Calculated properties

crystal & symmetry & system & functional & static refractive index in the independent-particle approximation & Δn(ω→0) in the IPA \\
\hline
gallium aluminum telluride GaAlTe3 & #36 & gap: HSE06, wavelength: 589, thickness: 500 & r²SCAN with independent particles and HSE06's gap, at long wavelengths & 2.88 & 0.148 \\
Ga2SbAs & I-42d & gap: HSE06, wavelength: 589, thickness: 500 & r²SCAN with independent particles and HSE06's gap, at long wavelengths & 3.467 & 0.000 \\
silver mercury vanadium oxide AgHgVO4 & #15 & gap: HSE06, wavelength: 352, thickness: 500 & r²SCAN with independent particles and HSE06's gap, at long wavelengths & 2.20 & 0.148 \\
NaErTi2O6 & Pmn21 & gap: HSE06, wavelength: 589, thickness: 500 & r²SCAN with independent particles and HSE06's gap, at long wavelengths & 2.21 & 0.063 \\
LaBN2 & P-1 & gap: HSE06, wavelength: 589, thickness: 500 & r²SCAN with independent particles and HSE06's gap, at long wavelengths & 2.40 & 0.148 \\